Crystal; Symmetry; Theory; Result
iron gallium germanide Fe5GaGe2; I4/mmm; r²SCAN; "volume of the conventional unit cell 205.8 Å³; number of atoms in the cell 16; volume per atom 12.86 Å³"
CaHN; Pnma; PET-MAD-S 1.6 (machine-learned potential); "volume of the conventional unit cell 135.8 Å³; number of formula units Z 4; volume per atom 11.32 Å³"
alpha-caesium chloride; Pm-3m; rev-vdW-DF2; volume of the conventional unit cell (Z = 1) 68.78 Å³
GeHSeF; P21; r²SCAN; volume of the conventional unit cell (8 atoms) 149.9 Å³
titanium zinc nitride Ti2ZnN; C2/m; HSE; "volume of the conventional unit cell (Z = 2) 103.4 Å³; volume per atom 12.93 Å³"
platinum palladium iridium silicide PtPdIr2Si4; Pm; MACE-MPA-0 (machine-learned potential); volume of the conventional unit cell (8 atoms) 118.2 Å³
scandium manganese ruthenium boride Sc2MnRu5B2; P4/mbm; r²SCAN; "volume of the conventional unit cell (20 atoms) 260.2 Å³; volume per atom 13.01 Å³"
rhodium iridium oxide RhIrO4; P21/c; r²SCAN; volume of the conventional unit cell (12 atoms) 125.9 Å³